r2SCAN+U gives Sn$_7$TiPaCr$_8$As$_7$O$_{48}$ (#5) a cell volume (144 atoms) of 1519 Å³.

r2SCAN+rVV10 gives MnS2 (R-3m) a cell volume (hexagonal axes) of 180.8 Å³ and a number of formula units Z of 3.